Calculated properties

compound & symmetry & method & resistivity times mean free path along worst axis [×10⁻¹⁶ Ω m²] \\
\hline
Hf2ZrIrCu2Al3 & Amm2 & r²SCAN & 21.4 \\